Computed values

According to r2SCAN with spin–orbit coupling, Ru4CrTi5 in P4/mmm has a spin magnetization of 0.12 T.
According to SOGGA, C8H10N2O6 in P1 (under uniaxial strain of -2.4% in the [100] direction) has a calculated lowest direct bandgap of 2.733 eV.
At the r²SCAN level, Al3Pt4La2Si in P-4m2 shows a N(EF) including spin-orbit coupling of 0.55 per eV per atom and a cohesive energy including spin-orbit coupling of 5.55 eV/atom.
At the r²SCAN level, Cu10Ni2Y in Fmmm shows a density of states at the Fermi level of 0.47 per eV per atom.
At the r2SCAN+rVV10 level, AuRb3Te2 in R-3c shows a splitting of the top two valence bands of 0.00 eV.
At the HSE06 level, Al5Pt2Ta in I4/mmm (lattice parameters set to TaNi2Al5 values) shows a calculated bandgap of 0.00 eV.
At the rVV10 level, Au3PO4 in P-3m1 (remark: without LO-TO splitting) shows a maximum zone-center phonon frequency (no LO-TO splitting) of 878 cm-1.
At the B3LYP level, RuYNaH6 in F-43m (under biaxial strain of -1.6% in the (111) plane) shows a calculated lowest direct bandgap of 4.432 eV.